Computed values

Formula; Symmetry; Case; Functional; Remark; Result
Sc3Bi2Se; C2/m; -; r²SCAN; -; density of states within about 0.4 eV of the Fermi level 0.444 states/eV per atom
monoclinic NbMoW4CN5; #6; -; r²SCAN; -; "density of states within about 0.4 eV of the Fermi level 0.424 states/eV per atom; energy of mixing from NbW5CN5 and NbMo5CN5 in the Pm structure -12.57 meV/atom"
cubic WV4Al; #216; -; rMS-RPBEl; -; density of states within about 0.4 eV of the Fermi level 1.190 states/eV per atom
orthorhombic TiMoGe2Si2; #22; -; r²SCAN; -; "density of states within about 0.4 eV of the Fermi level 0.351 states/eV per atom; highest zone-centre vibration of the computed cell 396.9 cm⁻¹"
Ru2Al3; I4/mmm; Cr substituting for Al (next to 6 Al and 8 Ru), 1 in 15; r²SCAN; -; "density of states within about 0.4 eV of the Fermi level 0.367 states/eV per atom; spin polarisation near the Fermi level 15.30 %; net spin moment of the cell 2.608 μB; largest spin moment on one atom 2.666 μB"
Al3In5; Amm2; -; HSE; -; "density of states within about 0.4 eV of the Fermi level 0.395 states/eV per atom; highest zone-centre vibration of the computed cell 163.2 cm⁻¹"
cubic TaCoNiAl; #216; (1+1) SL; HSE; -; "density of states within about 0.4 eV of the Fermi level 0.643 states/eV per atom; highest zone-centre vibration of the computed cell 310.2 cm⁻¹"
trigonal Y3Sb2Se; #164; -; r2SCAN+SOC; -; density of states within about 0.4 eV of the Fermi level 0.296 states/eV per atom
Ta3NbNi16Al4; P-43m; -; r²SCAN; -; density of states within about 0.4 eV of the Fermi level 0.775 states/eV per atom
trigonal Pb3GeSn2; #156; -; vdW-DF2; -; density of states within about 0.4 eV of the Fermi level 0.293 states/eV per atom
monoclinic BaSbTe2F; #14; cell parameters taken from BaSbSe2F; r2SCAN+D3(BJ)-ATM; -; density of states within about 0.4 eV of the Fermi level 0.230 states/eV per atom
Cs2IrClBr5; I4mm; Fe substituting for Ir, 1 in 4; GGA-PBEsol; -; "density of states within about 0.4 eV of the Fermi level 0.650 states/eV per atom; spin polarisation near the Fermi level -37.04 %; net spin moment of the cell 4.967 μB; largest spin moment on one atom 2.025 μB"
Sr3Zn8Ga3; P-1; neutral Sr vacancy (next to 4 Ga and 12 Zn), 28-atom cell; r2SCAN+D4; -; density of states within about 0.4 eV of the Fermi level 0.343 states/eV per atom
Ti4AlBi; C2/m; -; revTPSS; -; density of states within about 0.4 eV of the Fermi level 0.896 states/eV per atom
cubic VZn7; #225; -; r²SCAN; doubtful: a missing or small moment may come from starting with too little spin, or none; density of states within about 0.4 eV of the Fermi level 0.363 states/eV per atom
orthorhombic Ga3NSb2; #25; cell parameters taken from Ga3NAs2; LAK; -; density of states within about 0.4 eV of the Fermi level 0.139 states/eV per atom
LaCuPdSb2; P4/nmm; neutral Cu-on-Sb antisite (4-fold site), 40-atom cell; vdW-DF3-opt2; -; density of states within about 0.4 eV of the Fermi level 0.417 states/eV per atom
ScPdCu; Cmcm; neutral Sc-on-Cu antisite, 36-atom cell; GGA-PBEsol; -; density of states within about 0.4 eV of the Fermi level 0.622 states/eV per atom
hexagonal Mg2RhGa; #194; neutral Ga-on-Rh antisite (Ga_Rh), periodic cell with 32 atoms; HSEsol; -; density of states within about 0.4 eV of the Fermi level 0.360 states/eV per atom
LaScP; I4/mmm; -; GGA-PBEsol; -; density of states within about 0.4 eV of the Fermi level 1.210 states/eV per atom
triclinic Pt2Pd13; #2; neutral vacancy on the Pd sublattice (V_Pd) (site 6 of 7), periodic cell with 30 atoms; HSE; -; density of states within about 0.4 eV of the Fermi level 1.237 states/eV per atom
Zr3Ti2N5; C2/m; -; r²SCAN; -; density of states within about 0.4 eV of the Fermi level 0.373 states/eV per atom
W2Rh3Zn; P4/mmm; neutral Zn vacancy, 24-atom cell; SOGGA; -; density of states within about 0.4 eV of the Fermi level 0.699 states/eV per atom
Ni3In; Pm-3m; spins alternating (111) planes; TM; doubtful: the run may have ended in a false, metastable or unconverged electronic or spin state; density of states within about 0.4 eV of the Fermi level 1.206 states/eV per atom